Computed values

Compound  Symmetry  Method  Result
CdSr2MoO5  Immm, No. 71  DFT (LDA)  unit cell volume 273.4 Å³; number of formula units Z 2; volume per atom 15.19 Å³
NbCu  P2/m, No. 10  AM05  unit cell volume (6 atoms) 87.61 Å³; volume per atom 14.60 Å³